{"compound": "cubic CaZrF6", "space_group": "Fm-3m", "method": "a model fitted to full electron-phonon transport (PBEsol, on bands fitted to HSE06's, with spin-orbit coupling)", "best power factor with holes, as a mean over directions, by a model fitted to full matrix elements [μW/(cm K²)]": 2.8}